DFT results

LDA run on barium iridium oxide (Ba2IrO4) (space group I4/mmm, tetragonal), ε_biax = +1% in the (110) plane finished: N(E) within ~0.2 eV of E_F = 0.545 states/eV per atom
r²SCAN run on SrAuIn (space group P-62m) finished: density of states at the Fermi energy including spin-orbit interaction = 0.54 per eV per atom
HSE06 + SOC run on interface of HgxZn1−xTe (x = 0.625) with HgxMg1−xTe (x = 0.5625) on CdTe(001) finished: conduction band offset ΔE_c (positive if lower in Hg0.625Zn0.375Te) = 0.331 eV, valence band offset ΔE_v (positive if lower in Hg0.5625Mg0.4375Te) = 0.350 eV, theoretical energy gap of Hg0.625Zn0.375Te = 0.287 eV, theoretical energy gap of Hg0.5625Mg0.4375Te = 0.968 eV
r2SCAN+rVV10 run on cesium thallium oxide (Cs3TlO2) (space group Pmmn, orthorhombic) finished: minimum Tl–O interatomic distance = 2.22 Å, minimum Cs–O interatomic distance = 2.84 Å